When Ca3Ag2AuIn3 (P-62m, no. 189) is calculated with r2SCAN, the unscreened plasma frequency is 4.38 eV, the Fermi-surface rms average of v_F is 5.77 ×10⁵ m/s, the electrical resistivity times electron MFP is 16.4 ×10⁻¹⁶ Ω m², the ω_p,min is 3.94 eV, the ħω_p (max) is 5.15 eV and the figure of merit ρλ along the optimal transport axis is 12.5 ×10⁻¹⁶ Ω m².
We ran rev-vdW-DF2 on Hf2Sn3S6Se4 (P3m1, no. 156) (at 1 GPa) and found that its harmonic mean of the directional hole effective masses is 0.335 m_0.
When Rb2HPO4 (P2_1, no. 4) is calculated with r2SCAN shifted to the HSE06 gap, the direct optical absorption onset E_onset at 1 μm⁻¹ is 7.26 eV, the calculated absorption onset relative to the band gap is 1.19 eV, the direct optical absorption onset E_onset at 10 μm⁻¹ is 8.15 eV, the 589 nm absorption coefficient due to k-conserving transitions is 0.00 per μm and the ideal solar cell efficiency for a 0.5 μm thick absorber with direct absorption only is 0.0 %.
When a random solid solution of Gd3Bi0.75Sb0.25O3 (C2/m, no. 12) is calculated with r2SCAN, the mixing energy is 0.2 meV atom⁻¹, the regular solution parameter Ω is 0.009 eV per shared site, the net spin magnetic moment per atom is 0.00 Bohr magnetons per atom, the calculated density is 8.58 g/cm^3 and the relative volume of mixing ΔV_mix/V_Vegard is 0.0 %.
We ran HSE06 on a (122)-oriented ZnBeTe2 surface (Pmn2_1, no. 31) (top layer Te, then Zn2Be2Te2, from the bulk band edges) and found that its CBM depth below vacuum is 2.9 eV.
We ran r2SCAN on In3BN3P (P3m1, no. 156) and found that its frequency of the lowest Γ-point optical mode (negative values denote imaginary frequencies) is 59.41 1/cm.
When KNpSnCl6 (P-31c, no. 163) is calculated with r2SCAN+U, the formation energy relative to the convex hull is 61 meV atom⁻¹ and the calculated density is 3.31 g/cm^3.
When Zr2Ta3W (R-3m, no. 166) is calculated with r2SCAN, the elastic stiffness C11 is 221 GPa, the elastic stiffness C12 is 127 GPa, the elastic stiffness C13 is 146 GPa, the elastic stiffness C33 is 265 GPa, the elastic stiffness C44 is 43.6 GPa and the elastic stiffness C14 is 10.4 GPa.
We ran r2SCAN on AlP3 (R-3m, no. 166) and found that its volume per atom is 17 Å^3/atom.
When Y5Sc4 (Fmmm) is calculated with r2SCAN, the Curie point is 535 K, the MFA critical temperature T_c is 743 K, the Weiss temperature θ_W is 742 K and the bandwidth of the spin-wave dispersion is 1220 meV.
We ran r2SCAN on TiCr2AlC2 (chromium titanium aluminum carbide) (P6_3/mmc, no. 194) (remark: metallic, and in good metals electrons carry most of the heat) and found that its K/μ is 1.23, its longitudinal wave velocity is 8.31 km/s, its S-wave velocity V_S is 5.19 km/s, its v_m is 5.72 km/s, its Debye temperature θ_D is 762 K and its minimum phonon thermal conductivity is 2.1 W/m-K.
We ran r2SCAN on Sm3CuGeS7 (P6_3, no. 173) and found that its energy spacing of the two uppermost valence bands is 0.00 eV.
When Rh(111) deposited on SnO2(101) (rutile type) is calculated with r2SCAN+rVV10 with HSE06 band edges, the n-type Schottky barrier is 0.29 eV.
When CdMnPa2O8 (C2) is calculated with r2SCAN, the total magnetic moment per atom is 0.0 Bohr magnetons per atom.
We ran HSE06 on Ba3Fe2MoO9 (P-3m1, no. 164) and found that its largest absolute integrated magnetization in any Fe atomic sphere is 3.91 μ_B.
We ran TM on a (11-20)-cut slab of BaAuSn (ca. 12 Å thick) and found that its electron work function is 3.5 eV.